Simulation summary

Zr3CN in R-3 by DFT (PBE) -> unit-cell volume (hexagonal axes) 452.1 Å³, number of atoms in the cell 30, volume per atom 15.07 Å³